DFT results

| crystal | symmetry | method | largest shear thickness coupling k2 [%] | largest clamped film e31f [C/m²] | largest harvesting figure [GPa] |
|---|---|---|---|---|---|
| tetragonal strontium lanthanum gallate | I4mm, tetragonal | r2SCAN | 5.3 | 1.15 | 6.8 |
| triclinic BaFe2P2O8 | P1, triclinic | r2SCAN+U and HSE06 | 2.9 | 0.43 | 2.0 |
| orthorhombic CuBaTe2O7 | Ama2, orthorhombic | r2SCAN and HSE06 | 0.5 | 0.22 | 0.4 |
| KLiSO4 | P63 | r2SCAN | 1.8 | 0.17 | 0.65 |
| natrolite (Na2Al2Si3O10·2H2O) | - | r2SCAN | 6.1 | 0.34 | 2.8 |